PBEsol gives TiHfMg₂O₆ [R3, rhombohedral] a volume of the unit cell (hexagonal axes) of 641.1 Å³, a number of formula units Z of 6 and a volume per atom of 10.69 Å³.
r²SCAN+rVV10 gives cadmium dichloride (CdCl₂) [P3̄m1, trigonal] a cell volume V of 73.98 Å³, a number of atoms in the cell of 3 and a volume per atom of 24.66 Å³.
r2SCAN gives OsIr3Al5 [Cmmm] a unit cell volume (36 atoms) of 486.7 Å³.
HSE06 predicts that InNiCu₂ [P4/mmm, tetragonal] has a cell volume (4 atoms) of 54.72 Å³ and a volume per atom of 13.68 Å³.